compound & symmetry & functional & remark & result \\
\hline
Nb2VAlO8 & Cm, No. 8 & PET-OMat-S (machine-learned potential) & - & cell volume 308.3 Å³; number of formula units Z 2; volume per atom 12.85 Å³ \\
GaAu3 & Cmcm, No. 63 & r2SCAN & - & unit cell volume (16 atoms) 283.8 Å³ \\
TlI & I41/a & r2SCAN+rVV10 & - & cell volume 1210 Å³; number of formula units Z 16 \\
Ga8Co5 & I41/a, No. 88 & r2SCAN & - & cell volume (52 atoms) 696.3 Å³; volume per atom 13.39 Å³ \\
scheelite-type WBaO4 & I41/a, No. 88 & r2SCAN & - & conventional cell volume (24 atoms) 404.6 Å³ \\
AlFeLa2O6 & R-3, No. 148 & MACE-MPA-0 (machine-learned potential) & not the ground state & unit cell volume (hexagonal axes, 30 atoms) 355.5 Å³ \\
MoV2Si & Ama2, No. 40 & HSE06 & - & unit cell volume (Z = 4) 210.9 Å³ \\
Y2SbAs & P4/mmm, No. 123 & PET-OMAD-S (machine-learned potential) & - & volume of the conventional unit cell 105.0 Å³; number of atoms in the cell 4 \\